Formula, Symmetry, Functional, Result
SrIrAgGe, P4/nmm, r2SCAN, hull distance 87 meV atom⁻¹; E_coh 4.39 eV per atom; Fermi-level density of states 0.43 per eV per atom; Sommerfeld parameter γ from the bare DOS at E_F 4.00 mJ/(mol K²); crystal density 8.34 g cm⁻³; energy of formation including the spin-orbit interaction -0.460 eV per atom
Hf3TiN4, R-3m, r2SCAN, hull distance 43 meV atom⁻¹; E_coh 7.25 eV per atom; Fermi-level density of states 0.32 per eV per atom; Sommerfeld parameter γ from the bare DOS at E_F 6.00 mJ/(mol K²); crystal density 11.95 g cm⁻³; energy of formation including the spin-orbit interaction -1.877 eV per atom
LiBiSn2Se4, P2/m, r2SCAN+rVV10, hull distance 45 meV atom⁻¹; E_coh 3.35 eV per atom; Fermi-level density of states 0.03 per eV per atom; Sommerfeld parameter γ from the bare DOS at E_F 0.56 mJ/(mol K²); crystal density 6.29 g cm⁻³; energy of formation including the spin-orbit interaction -0.581 eV per atom
Ti6IrP2, P-62m, r2SCAN, hull distance 91 meV atom⁻¹; E_coh 5.61 eV per atom; Fermi-level density of states 0.74 per eV per atom; Sommerfeld parameter γ from the bare DOS at E_F 15.75 mJ/(mol K²); crystal density 6.48 g cm⁻³; energy of formation including the spin-orbit interaction -0.948 eV per atom
FeCo4, C2/m, r2SCAN, hull distance 24 meV atom⁻¹; E_coh 4.78 eV per atom; Fermi-level density of states 0.77 per eV per atom; Sommerfeld parameter γ from the bare DOS at E_F 9.10 mJ/(mol K²); crystal density 8.70 g cm⁻³
LaNiAu, C2/m, r2SCAN, hull distance 63 meV atom⁻¹; E_coh 4.57 eV per atom; Fermi-level density of states 0.65 per eV per atom; Sommerfeld parameter γ from the bare DOS at E_F 4.62 mJ/(mol K²); crystal density 9.85 g cm⁻³; energy of formation including the spin-orbit interaction -0.582 eV per atom
Ir3PtGe4, Pm, r2SCAN, hull distance 0.0 meV atom⁻¹; E_coh 5.72 eV per atom; Fermi-level density of states 0.32 per eV per atom; Sommerfeld parameter γ from the bare DOS at E_F 5.92 mJ/(mol K²); crystal density 13.98 g cm⁻³; energy of formation including the spin-orbit interaction -0.376 eV per atom
Tm2Co2Al, Immm, r2SCAN, hull distance 5 meV atom⁻¹; Fermi-level density of states 0.72 per eV per atom; Sommerfeld parameter γ from the bare DOS at E_F 8.50 mJ/(mol K²); crystal density 9.00 g cm⁻³; total magnetization excluding 4f moments 0.00 μB per formula unit